First-principles data

Q: What does PET-OMat-S (machine-learned potential) give for In3Al2P5 [R3m]?
A: The elastic constant C44 is 32.28 GPa, the Poisson's ratio (Hill average) is 0.270, the Vickers hardness (empirical estimate) is 5.486 GPa, the longitudinal speed of sound in a polycrystal is 5.497 km/s, the transverse speed of sound in a polycrystal is 3.086 km/s and the elastic Debye temperature is 354.1 K.

Q: What does HSE06 + SOC give for Sr2SnTe3 [Immm]?
A: The undoped Seebeck coefficient (900 K) is -391 μV/K.

Task: estimate the DFT-r2SCAN result for CaGeSeO6 [P-31c] (absolute temperature 300 K).
Answer: frequency below which heat is carried in 100 nm grains (50%) 113 cm-1 and frequency below which heat is carried in 100 nm grains (90%) 253 cm-1

Task: estimate the DFT-r2SCAN result for MgAg2In2 [P-3m1].
Answer: permittivity at 633 nm (ε1) -0.87 and permittivity at 633 nm (ε2) 42

Task: estimate the DFT-HSE06 result for the Si_Al-Si_Al complex in θ-Al2O3 [C2/m].
Answer: metastable transition level above valence band (+2/+1) 5.75 eV, metastable transition level below conduction band (+2/+1) 0.82 eV, metastable transition level above valence band (+1/0) 4.80 eV, metastable transition level below conduction band (+1/0) 1.77 eV, metastable transition level above valence band (-1/-2) 5.75 eV and metastable transition level below conduction band (-1/-2) 0.82 eV

Task: estimate the DFT-r2SCAN result for a (010) slab of monoclinic Sr2CdWO6.
Answer: surface energy 1.0 J/m2

Task: estimate the B1WC result for Se2Cl [C2/m].
Answer: calculated band gap 1.4 eV

Q: What does DFT-r2SCAN give for the (100) surface of U2Mo3Si4 [P21/c] (ending in Si over U)?
A: The tensile surface stress averaged over directions is 2.7 N/m.

Task: estimate the r²SCAN+rVV10 result for Ta2Te3 [C2/m] (absolute temperature 600 K) (remark: metallic, and in good metals electrons carry most of the heat; by r2SCAN, their part is 3.4 W/(m K) at 300 K; the lattice part leaves out scattering by electrons, so may be too high).
Answer: lattice thermal conductivity 2.4 W/(m K), isotopically pure lattice thermal conductivity 2.4 W/(m K), lattice thermal conductivity in 100 nm grains 1.7 W/(m K), lattice thermal diffusivity 1.6 mm²/s, isochoric heat capacity 1.55 MJ/(m³ K) and heat capacity weighted anharmonic linewidth percent of frequency 2.1

Q: What does DFT-r2SCAN give for CdIn2Se4 [I-42m]?
A: The mean static permittivity is 10.3, the mean polar phonon is 23 meV and the mean phonon is 16 meV.

Task: estimate the DFT-r2SCAN result for PdAgAu6 [Amm2] (remark: metallic, and in good metals electrons carry most of the heat).
Answer: bulk over shear modulus 4.90, longitudinal sound speed 3.36 km/s, transverse sound speed 1.35 km/s, mean sound speed 1.53 km/s, Debye temperature 176 K and minimum lattice thermal conductivity 0.51 W/(m K)

Task: estimate the DFT-r2SCAN result for Sc6BiAs2S3 [C2/m].
Answer: electrons per atom (filled shells, As 4s) 1.6, band centre from the Fermi level (filled shells, As 4s) -11.54 eV, electrons per atom (filled shells, As 4p) 4.1, band centre from the Fermi level (filled shells, As 4p) -3.40 eV, electrons per atom (filled shells, S 3p) 4.8 and band centre from the Fermi level (filled shells, S 3p) -5.38 eV